DFT results

Bi24 Nb1 Sb7 Se48 (P1, #1) | r2SCAN+rVV10 | unit-cell volume: 2336 Å³ | number of atoms in the cell: 80
P4TeS4 (P-1) | r2SCAN+D4 | unit-cell volume (Z = 2): 481.5 Å³ | volume per atom: 26.75 Å³